Calculated properties

Task: estimate the r²SCAN result for cubic MgRuRhGe [F-43m].
Answer: shear modulus of elasticity 98.7 GPa, elastic modulus (E) 253 GPa, Poisson ratio (ν) 0.28, density 9.07 g cm⁻³, incompressibility K 192 GPa and universal elastic anisotropy index 0.02

Q: What does r²SCAN give for tetragonal Nb5Mo4Au [P4/mmm]?
A: The shear modulus of elasticity is 61.0 GPa, the elastic modulus (E) is 167 GPa, the Poisson ratio (ν) is 0.37, the density is 10.2 g cm⁻³, the incompressibility K is 212 GPa and the universal elastic anisotropy index is 0.46.

Task: estimate the r²SCAN result for orthorhombic VRhIr4 [Cmmm].
Answer: shear modulus of elasticity 211 GPa, elastic modulus (E) 525 GPa, Poisson ratio (ν) 0.24, density 18.4 g cm⁻³, incompressibility K 340 GPa and universal elastic anisotropy index 0.29

Q: What does r²SCAN give for orthorhombic VMoRh2 [Cmmm]?
A: The shear modulus of elasticity is 126 GPa, the elastic modulus (E) is 327 GPa, the Poisson ratio (ν) is 0.30, the density is 10.5 g cm⁻³, the incompressibility K is 271 GPa and the universal elastic anisotropy index is 1.2.